Calculated properties

We ran DFT-r2SCAN on Y3RuAl3 (C2/m) and found that its EFG tensor eigenvalue Vzz for Ru is -8.87 ×10²¹ V/m², its EFG asymmetry (Ru) is 0.54, its Ru quadrupolar coupling constant CQ (absolute value) is 98.6 MHz and its Ru NQR frequency ν_NQR (highest line) is 28.2 MHz.

We ran DFT-r2SCAN on Ni2PtCu (Cmmm) and found that its EFG tensor eigenvalue Vzz for Ni is -1.41 ×10²¹ V/m², its Ni quadrupolar coupling constant CQ (absolute value) is 5.53 MHz, its Ni NQR frequency ν_NQR (highest line) is 2.81 MHz, its EFG tensor eigenvalue Vzz for Cu is -1.85 ×10²¹ V/m² and its EFG asymmetry (Cu) is 0.39.

When Ti₄CrGa₃ (#139) is calculated with DFT-r2SCAN, the EFG tensor eigenvalue Vzz for Ti is -2.96 ×10²¹ V/m², the EFG asymmetry (Ti) is 0.55, the Ti quadrupolar coupling constant CQ (absolute value) is 17.7 MHz, the Ti NQR frequency ν_NQR (highest line) is 3.67 MHz, the EFG tensor eigenvalue Vzz for Cr is 0.84 ×10²¹ V/m² and the EFG asymmetry (Cr) is 0.00.

When Y₂Ru₂In₃ (#12) is calculated with DFT-r2SCAN, the EFG tensor eigenvalue Vzz for Y is -7.48 ×10²¹ V/m², the EFG asymmetry (Y) is 0.15, the EFG tensor eigenvalue Vzz for Ru is -8.07 ×10²¹ V/m², the EFG asymmetry (Ru) is 0.86, the Ru quadrupolar coupling constant CQ (absolute value) is 89.8 MHz and the Ru NQR frequency ν_NQR (highest line) is 24.3 MHz.

When CaMg₃SiN₄ (#88) is calculated with DFT-r2SCAN, the EFG tensor eigenvalue Vzz for Ca is 2.91 ×10²¹ V/m², the EFG asymmetry (Ca) is 0.92, the Ca quadrupolar coupling constant CQ (absolute value) is 2.87 MHz, the Ca NQR frequency ν_NQR (highest line) is 0.559 MHz, the EFG tensor eigenvalue Vzz for Si is -1.35 ×10²¹ V/m² and the EFG asymmetry (Si) is 0.74.

We ran r²SCAN+rVV10 on C₁₀H₁₂FNO₃ (#4) and found that its EFG tensor eigenvalue Vzz for N is 2.56 ×10²¹ V/m², its EFG asymmetry (N) is 0.75, its N quadrupolar coupling constant CQ (absolute value) is 1.27 MHz, its N NQR frequency ν_NQR (highest line) is 1.19 MHz, its EFG tensor eigenvalue Vzz for F is 27.4 ×10²¹ V/m² and its EFG asymmetry (F) is 0.17.

We ran r²SCAN+rVV10 on CdSb₂H₄F₁₆ (#2) and found that its EFG tensor eigenvalue Vzz for Cd is -5.14 ×10²¹ V/m², its EFG asymmetry (Cd) is 0.55, its EFG tensor eigenvalue Vzz for Sb is -9.82 ×10²¹ V/m², its EFG asymmetry (Sb) is 0.68, its Sb quadrupolar coupling constant CQ (absolute value) is 129 MHz and its Sb NQR frequency ν_NQR (highest line) is 36.0 MHz.

When pyrochlore Gd₂Hf₂O₇ is calculated with DFT-r2SCAN, the EFG tensor eigenvalue Vzz for Gd is -20.1 ×10²¹ V/m², the EFG asymmetry (Gd) is 0.00, the Gd quadrupolar coupling constant CQ (absolute value) is 616 MHz, the Gd NQR frequency ν_NQR (highest line) is 308 MHz, the EFG tensor eigenvalue Vzz for Hf is 35.2 ×10²¹ V/m² and the EFG asymmetry (Hf) is 0.00.

When CaIn₂ (#74) is calculated with DFT-r2SCAN, the EFG tensor eigenvalue Vzz for Ca is 0.32 ×10²¹ V/m², the EFG asymmetry (Ca) is 0.52, the Ca quadrupolar coupling constant CQ (absolute value) is 0.314 MHz, the Ca NQR frequency ν_NQR (highest line) is 0.065 MHz, the EFG tensor eigenvalue Vzz for In is 3.39 ×10²¹ V/m² and the EFG asymmetry (In) is 0.49.

We ran DFT-r2SCAN on Sr₂RuAuN (#123) and found that its EFG tensor eigenvalue Vzz for Sr is -9.60 ×10²¹ V/m², its EFG asymmetry (Sr) is 0.32, its Sr quadrupolar coupling constant CQ (absolute value) is 70.8 MHz, its Sr NQR frequency ν_NQR (highest line) is 11.7 MHz, its EFG tensor eigenvalue Vzz for Ru is -25.2 ×10²¹ V/m² and its EFG asymmetry (Ru) is 0.00.

When eta-carbide-type Ti₄Ir₂O is calculated with DFT-r2SCAN, the EFG tensor eigenvalue Vzz for O is 0.82 ×10²¹ V/m², the EFG asymmetry (O) is 0.00, the O quadrupolar coupling constant CQ (absolute value) is 0.506 MHz and the O NQR frequency ν_NQR (highest line) is 0.152 MHz.

We ran r²SCAN+rVV10 on PNH₂F₂ (#14) and found that its EFG tensor eigenvalue Vzz for P is -18.4 ×10²¹ V/m², its EFG asymmetry (P) is 0.29, its EFG tensor eigenvalue Vzz for N is -7.09 ×10²¹ V/m², its EFG asymmetry (N) is 0.09, its N quadrupolar coupling constant CQ (absolute value) is 3.51 MHz and its N NQR frequency ν_NQR (highest line) is 2.71 MHz.

We ran DFT-r2SCAN on Ca₆Tc₂N₆H (#148) and found that its EFG tensor eigenvalue Vzz for H is -0.02 ×10²¹ V/m².

We ran DFT-r2SCAN on Y₂NiRuAl (#44) and found that its EFG tensor eigenvalue Vzz for Y is -6.39 ×10²¹ V/m², its EFG asymmetry (Y) is 0.71, its EFG tensor eigenvalue Vzz for Ni is -6.26 ×10²¹ V/m², its EFG asymmetry (Ni) is 0.76, its Ni quadrupolar coupling constant CQ (absolute value) is 24.5 MHz and its Ni NQR frequency ν_NQR (highest line) is 13.4 MHz.

We ran DFT-r2SCAN on LaY₂Ni (#63) and found that its EFG tensor eigenvalue Vzz for Ni is 6.09 ×10²¹ V/m², its EFG asymmetry (Ni) is 0.44, its Ni quadrupolar coupling constant CQ (absolute value) is 23.9 MHz and its Ni NQR frequency ν_NQR (highest line) is 12.3 MHz.

When Na₃Gd(CO₃)₃ (#40) is calculated with DFT-r2SCAN, the EFG tensor eigenvalue Vzz for Gd is -2.88 ×10²¹ V/m², the EFG asymmetry (Gd) is 0.45, the Gd quadrupolar coupling constant CQ (absolute value) is 88.3 MHz and the Gd NQR frequency ν_NQR (highest line) is 45.6 MHz.

When CaCrF₅ (#14) is calculated with r²SCAN+U, the EFG tensor eigenvalue Vzz for Ca is -2.24 ×10²¹ V/m², the EFG asymmetry (Ca) is 0.99, the Ca quadrupolar coupling constant CQ (absolute value) is 2.21 MHz, the Ca NQR frequency ν_NQR (highest line) is 0.425 MHz, the EFG tensor eigenvalue Vzz for Cr is 4.96 ×10²¹ V/m² and the EFG asymmetry (Cr) is 0.10.

When CaIn₂Sb (#119) is calculated with r²SCAN+rVV10, the EFG tensor eigenvalue Vzz for Ca is -0.36 ×10²¹ V/m², the EFG asymmetry (Ca) is 0.00, the Ca quadrupolar coupling constant CQ (absolute value) is 0.356 MHz, the Ca NQR frequency ν_NQR (highest line) is 0.076 MHz, the EFG tensor eigenvalue Vzz for Sb is -3.66 ×10²¹ V/m² and the EFG asymmetry (Sb) is 0.00.

When Nb₃AuGa₂ (#65) is calculated with DFT-r2SCAN, the EFG tensor eigenvalue Vzz for Ga is -8.86 ×10²¹ V/m², the EFG asymmetry (Ga) is 0.13, the Ga quadrupolar coupling constant CQ (absolute value) is 36.7 MHz and the Ga NQR frequency ν_NQR (highest line) is 18.4 MHz.

We ran DFT-r2SCAN on CaGa4O7 (C2/c) and found that its EFG tensor eigenvalue Vzz for Ca is -2.22 ×10²¹ V/m², its EFG asymmetry (Ca) is 0.25, its Ca quadrupolar coupling constant CQ (absolute value) is 2.19 MHz and its Ca NQR frequency ν_NQR (highest line) is 0.466 MHz.

When Sc₄P₃S (#65) is calculated with DFT-r2SCAN, the EFG tensor eigenvalue Vzz for S is -0.45 ×10²¹ V/m², the EFG asymmetry (S) is 0.91, the S quadrupolar coupling constant CQ (absolute value) is 0.763 MHz and the S NQR frequency ν_NQR (highest line) is 0.431 MHz.

We ran DFT-r2SCAN on NbPdAl (#107) and found that its EFG tensor eigenvalue Vzz for Nb is 2.31 ×10²¹ V/m², its EFG asymmetry (Nb) is 0.00, its Nb quadrupolar coupling constant CQ (absolute value) is 17.8 MHz, its Nb NQR frequency ν_NQR (highest line) is 2.97 MHz, its EFG tensor eigenvalue Vzz for Pd is 0.05 ×10²¹ V/m² and its EFG asymmetry (Pd) is 0.00.

We ran DFT-r2SCAN on Nb₃Cu₄Si₄ (#71) and found that its EFG tensor eigenvalue Vzz for Cu is -2.04 ×10²¹ V/m², its EFG asymmetry (Cu) is 0.07, its Cu quadrupolar coupling constant CQ (absolute value) is 10.9 MHz and its Cu NQR frequency ν_NQR (highest line) is 5.44 MHz.

When Zr₃TiRh₄ (#123) is calculated with DFT-r2SCAN, the EFG tensor eigenvalue Vzz for Ti is 0.81 ×10²¹ V/m², the EFG asymmetry (Ti) is 0.00, the Ti quadrupolar coupling constant CQ (absolute value) is 4.82 MHz and the Ti NQR frequency ν_NQR (highest line) is 1.03 MHz.